DFT results

| Compound | Symmetry | System | Functional | Remark | Result |
|---|---|---|---|---|---|
| Nb₂NiSe₆ | P3̄m1 | - | vdW-DF-cx | - | mass density 6.68 g/cm3; formation energy ΔEcp relative to the most competing phases 15 meV per atom; DOS(EF) 0.63 per eV per atom |
| BiInLa₂O₇ | Imma | mobile holes (h⁺) | r²SCAN with spin–orbit coupling | - | thermopower at 600 K for a doping level of 1e+18 cm⁻³ 648 μV K⁻¹; thermopower at 600 K for a doping level of 1e+19 cm⁻³ 450 μV K⁻¹; thermopower at 600 K for a doping level of 1e+20 cm⁻³ 257 μV K⁻¹; thermopower at 600 K for a doping level of 1e+21 cm⁻³ 88 μV K⁻¹ |
| CdCsErTe₃ | Cmcm | - | r²SCAN+rVV10 | - | E_f -1.28 eV atom⁻¹ |
| Au₃Cu₁₂Ga | P4/mmm | - | r2SCAN | - | resistivity × MFP, worst axis 9.14 ×10⁻¹⁶ Ω m² |
| F₆GaKZn | Imma | - | r2SCAN | - | ∂Eg/∂p 18.4 meV/GPa; calculated ∂Eg/∂(ln V) -0.91 eV; calculated slope of the minimum direct gap vs. ln(V/V0) -0.91 eV; bulk modulus 49.3 GPa |
| ordered Hg₀.₅Zn₀.₅S₀.₅Se₀.₅ | P6₃mc | - | Stillinger-Weber (force field) | - | volume per atom 24.0 Å³ per atom |
| ThAl4C4 | I4/m | holes | r²SCAN with spin–orbit coupling | The undoped crystal's own electrons and holes change the coefficient by 10 μV/K or more up to 10¹⁹ per cm³ at 300 K, up to 10²⁰ at 600 K and up to 10²⁰ at 900 K, and the second set's often at heavier doping and lower temperature too. Those values, of which some even have their sign reversed, hang on the gap, and on giving electrons and holes the same relaxation time. r2SCAN usually makes a gap too narrow. HSE06 gives these bands a gap of 0.35 eV | thermopower at 300 K for a doping level of 1e+18 cm⁻³ -86 μV K⁻¹; thermopower at 300 K for a doping level of 1e+19 cm⁻³ 233 μV K⁻¹; thermopower at 300 K for a doping level of 1e+20 cm⁻³ 173 μV K⁻¹; thermopower at 300 K for a doping level of 1e+21 cm⁻³ 67 μV K⁻¹ |
| As₂O₆Pb | P3̄1m | - | r²SCAN with spin–orbit coupling | - | SOC-induced valence-band spin splitting 0.00 meV; valence-band spin-splitting constant 0.00 eV Å; SOC-induced conduction-band spin splitting 0.00 meV; coefficient α of the linear-in-k spin splitting in the conduction band 0.00 eV Å |
| N₄WZn₃ | Pmn2₁ | - | r2SCAN | - | energy above the convex hull 0.0 meV per atom; E_coh 4.36 eV atom⁻¹; mass density 7.43 g/cm3; formation energy with SOC -0.413 eV atom⁻¹ |
| As₂Li₃Ra | C2/m | - | r2SCAN | - | conduction-band effective mass 0.63 m_0 |
| Pd₁₂SbSc₃ | P4/mmm | - | r2SCAN | - | average partial charge on scandium by Bader partitioning 1.67 e; average partial charge on palladium by Bader partitioning -0.47 e; average partial charge on antimony by Bader partitioning 0.68 e |
| Sr2NbN3 | C2/c | interstitial Sr | r²SCAN with HSE06 band edges | further charges may be stable | trap level Et − Ev (+/2+) 2.29 eV; trap depth Ec − Et (+/2+) 1.07 eV; trap level Et − Ev (0/+) 2.60 eV |
| CaLaRhCu | Amm2 | - | r2SCAN | - | reflectance at 450 nm 51 %; reflectance at 550 nm 50 %; reflectance at 633 nm 50 %; reflectance at 650 nm 51 % |
| Ba₃OSb₄ | P2₁/c | - | HSE06 | - | calculated smallest direct band-gap energy Eg,dir 0.82 eV; calculated band gap including spin-orbit coupling 0.71 eV; calculated lowest direct bandgap including spin-orbit interaction 0.78 eV |
| Co₄Fe | R3̄m | (0001) surface plane, film 4.0 angstroms in thickness | SevenNet-l3i5 (machine-learned potential) | - | surface energy γ 2.81 J m⁻² |
| Nb3PSe3 | P63/m | - | r2SCAN | - | principal EFG component Vzz at the Nb site -2.90 ×10²¹ V/m²; niobium electric field gradient (EFG) asymmetry parameter 0.49; abs(CQ) for Nb 22.4 MHz; highest Nb NQR frequency 3.66 MHz; principal EFG component Vzz at the P site -0.20 ×10²¹ V/m²; phosphorus electric field gradient (EFG) asymmetry parameter 0.00 |
| CMgMn₂Ru | P4/mmm | - | r2SCAN | - | imaginary part of the dielectric constant due to interband transitions at 3 eV 12; imaginary part of the dielectric constant due to interband transitions at 5 eV 7.4 |
| GeHgKNa | P2₁/m | (001) surface plane | r²SCAN+rVV10 | - | surface energy γ 0.40 J m⁻² |
| ScZr2In | Cmcm | - | r2SCAN | - | E_f -0.27 eV atom⁻¹ |
| AgAlZr | Pnma | - | r2SCAN | - | ωp 1.93 eV; Fermi-surface rms average of vF 2.75 ×10⁵ m/s; product of resistivity and mean free path 39.6 ×10⁻¹⁶ Ω m²; smallest intraband plasma frequency 1.83 eV; ωp,max 2.09 eV; ρ × λ (best axis) 36.7 ×10⁻¹⁶ Ω m² |
| HfLaNbO₆ | P312 | - | PBEsol | - | lowest optical-branch frequency at the BZ center (negative for an imaginary mode) 65.82 cm⁻¹; mean high-frequency relative permittivity 4.693; long-wavelength index of refraction (isotropic average) 2.166; birefringence n∥ − n⊥ relative to the optic axis -0.194 |
| CuPd₃Se₆ | R3 | - | r2SCAN | - | modulus of elasticity in shear 24.7 GPa; E 68.2 GPa; lateral contraction ratio ν 0.38; mass density 7.10 g/cm3; bulk modulus 95.1 GPa; A^U 0.40 |
| AlB₆Cr₄ MAB phase | - | - | r2SCAN | - | magnetization 0.34 T; Fermi-level spin polarization 45 % |
| CdF₅InOZn | P2₁/c | - | r²SCAN+rVV10, averaged at 300 K | - | average effective mass of holes 2.51 m_0 |